DFT results

r²SCAN + SOC gives hexagonal Hf6MnGe2 [P-62m, No. 189] an orbital magnetic moment of manganese with spins along the a axis of -0.045 μ_B.

r²SCAN + SOC gives monoclinic ordered Zr0.5Ti0.5I3 [C2/m, No. 12] a μ_orb of Ti (spins ∥ b) of 0.001 μ_B.

r²SCAN + SOC predicts that tetragonal V4SiAs2 [I4/mcm, No. 140] has a V orbital moment for magnetization along the c axis of -0.010 μ_B and an orbital magnetic moment of vanadium with spins along the a axis of -0.010 μ_B.

r²SCAN + SOC predicts that tetragonal NaMnBi [P4/nmm, No. 129] has a Mn orbital moment for magnetization along the c axis of 0.076 μ_B and an orbital magnetic moment of manganese with spins along the a axis of 0.061 μ_B.

r²SCAN + SOC gives tetragonal VMnNi14 [P4/mmm, No. 123] a V orbital moment for magnetization along the c axis of -0.017 μ_B and an orbital magnetic moment of vanadium with spins along the a axis of -0.011 μ_B.

r²SCAN + SOC predicts that tetragonal Fe2Ni9Pd [P4/mmm, No. 123] has a Pd orbital moment for magnetization along the c axis of 0.030 μ_B and an orbital magnetic moment of palladium with spins along the a axis of 0.020 μ_B.

r²SCAN + SOC predicts that ScZrCo4 [F-43m] has an orbital magnetic moment of scandium with spins along the a axis of -0.011 μ_B, an orbital magnetic moment of zirconium with spins along the a axis of -0.015 μ_B and an orbital magnetic moment of cobalt with spins along the a axis of 0.067 μ_B.

r²SCAN + SOC predicts that monoclinic Ni2Pt8Cu [C2/m, No. 12] has a μ_orb of Cu (spins ∥ b) of -0.007 μ_B.

r²SCAN + SOC predicts that orthorhombic Co2C [Pnnm, No. 58] has a μ_orb of Co (spins ∥ b) of 0.025 μ_B.

r²SCAN + SOC predicts that rhombohedral Ta2MnCo3 [R-3m, No. 166] has a Ta orbital moment for magnetization along the c axis of -0.032 μ_B, a Mn orbital moment for magnetization along the c axis of 0.024 μ_B, a Co orbital moment for magnetization along the c axis of 0.045 μ_B and an orbital magnetic moment of cobalt with spins along the a axis of 0.066 μ_B.

r²SCAN + SOC predicts that rhombohedral CsRuCl6 [R-3m, No. 166] has a Cl orbital moment for magnetization along the c axis of 0.006 μ_B.

r²SCAN + SOC predicts that cubic AgZnMn4Se8 [F-43m, No. 216] has an orbital magnetic moment of silver with spins along the a axis of 0.008 μ_B and an orbital magnetic moment of manganese with spins along the a axis of 0.016 μ_B.

r²SCAN + SOC gives W5Mn [Cmmm] an orbital magnetic moment of manganese with spins along the a axis of 0.099 μ_B and a μ_orb of Mn (spins ∥ b) of 0.080 μ_B.

r²SCAN + SOC predicts that tetragonal Rb2MnF5 [P4/mmm, No. 123] has a Mn orbital moment for magnetization along the c axis of -0.026 μ_B.

r²SCAN + SOC predicts that tetragonal VH2 [I4/mmm, No. 139] has a V orbital moment for magnetization along the c axis of -0.016 μ_B and an orbital magnetic moment of vanadium with spins along the a axis of -0.011 μ_B.

r²SCAN + SOC predicts that cubic Cs2LiGdI6 [Fm-3m, No. 225] has an orbital magnetic moment of gadolinium with spins along the a axis of 0.024 μ_B.

r²SCAN + SOC predicts that cubic Lu6Mn23 [Fm-3m, No. 225] has an orbital magnetic moment of lutetium with spins along the a axis of -0.006 μ_B.

r²SCAN + SOC gives Hf3Mn2In3 [P-62m] an orbital magnetic moment of manganese with spins along the a axis of -0.011 μ_B.

r²SCAN + SOC predicts that monoclinic CoPd4Pt [C2/m, No. 12] has a μ_orb of Co (spins ∥ b) of 0.082 μ_B.